First-principles data

Li3TaSe4 (I-42m)
functional: DFT (PBEsol)
cell volume (Z = 2): 393.4 Å³
volume per atom: 24.59 Å³

Mg4La4Zn3CdIn4 (P-43m)
functional: r2SCAN+SOC
unit cell volume: 399.3 Å³
number of atoms in the cell: 16

C49 zirconium disilicide
functional: DFT (r2SCAN)
volume of the unit cell: 201.1 Å³
number of formula units Z: 4
volume per atom: 16.76 Å³

Cs2LaGdO4 (P-3m1)
functional: DFT (r2SCAN)
unit-cell volume (8 atoms): 161.0 Å³

Ag9GaS6 (P1)
functional: DFT (r2SCAN)
unit-cell volume: 315.4 Å³
number of formula units Z: 1

Pd3Hg (Pm-3m)
functional: r2SCAN+rVV10
volume of the unit cell (Z = 1): 64.08 Å³
volume per atom: 16.02 Å³

ScMgAu2 (P4/mmm)
functional: DFT (r2SCAN)
cell volume V (4 atoms): 74.13 Å³

monoclinic Cu2SiS3 (Cc)
functional: DFT (PBEsol)
volume of the unit cell: 409.2 Å³
number of atoms in the cell: 24
volume per atom: 17.05 Å³

BaZnSn3 (I4mm)
functional: DFT (r2SCAN)
conventional cell volume (10 atoms): 287.5 Å³

RuAuBi2O6 (R3)
functional: HSEsol
remark: doubtful
volume of the unit cell (hexagonal axes): 415.2 Å³
number of formula units Z: 3
volume per atom: 13.84 Å³

C12H10Br2HgN2 (P-1)
functional: r2SCAN+rVV10
volume of the unit cell: 632.3 Å³
number of atoms in the cell: 54

germanium oxide (C2/m)
functional: r2SCAN+U
unit cell volume (Z = 6): 175.9 Å³
volume per atom: 9.770 Å³

BaSrNb2O6 (Fm-3m)
functional: DFT (r2SCAN)
volume of the unit cell: 539.2 Å³
number of formula units Z: 4

LiNiAlO3 (P3112)
functional: r2SCAN+U
volume of the unit cell: 148.7 Å³
number of atoms in the cell: 18

MgPTe3 (R-3)
functional: r2SCAN+rVV10
volume of the unit cell (hexagonal axes, 30 atoms): 899.1 Å³

Cd2TaNbO7 (Cm)
functional: SevenNet-0 (machine-learned potential)
cell volume V: 357.7 Å³
number of atoms in the cell: 22